Simulation summary

compound, symmetry, functional, remark, result
Sr3Cu2H9, P-3m1, r²SCAN, -, net magnetic moment per f.u. 0.00 μB
Sr3Ca3Ru4O14, P1, r²SCAN, -, total magnetization 8.00 μB per formula unit
Ge2TeS, Pm, r2SCAN+rVV10, -, total magnetic moment per formula unit 0.00 μB
AlFeB2O6, R-3, r2SCAN+rVV10, not the ground state, net magnetic moment per f.u. 5.0 μB
Mn7Pd9, I4/mmm, BEEF-vdW, not the ground state, magnetic moment per formula unit 31.16 μB
Hf2MoIr, Fm-3m, r²SCAN, the magnetic order is undecided, total magnetic moment 0.2 μB per formula unit
CsSnF3, R-3, rev-vdW-DF2, -, total magnetic moment per formula unit 0.00 μB
NiIr5Si4, P3m1, r²SCAN, -, total magnetic moment per formula unit 0.00 μB
Pd2CuAl, P4/mmm, r²SCAN, -, net magnetic moment 0.00 μB/formula unit
Zr2Nb, P4/nmm, r²SCAN, -, net moment 0.00 μB/formula unit
Au3Cd2In, P-3m1, GGA-PBEsol, -, magnetic moment per formula unit 0.00 μB
ZnGaSi2P4, P1, r2SCAN+rVV10, -, net magnetic moment 0.00 μB/formula unit